Calculated properties

TaWMo [Fmm2]
functional: DFT-PBEsol
cell volume (12 atoms): 193.3 Å³
volume per atom: 16.11 Å³

orthorhombic GaNi₉Sr₂ [Cmmm, orthorhombic]
functional: DFT (r2SCAN)
cell volume V: 345.6 Å³
number of formula units Z: 2
volume per atom: 14.40 Å³

trigonal AlGaB₂N₄ [P3m1, trigonal]
functional: MACE-MPA-0 (machine-learned potential)
cell volume (16 atoms): 134.0 Å³
volume per atom: 8.374 Å³

trigonal Li₅NaP₂ [P3m1, trigonal]
functional: DFT-PBEsol
unit cell volume: 126.8 Å³
number of formula units Z: 1
volume per atom: 15.85 Å³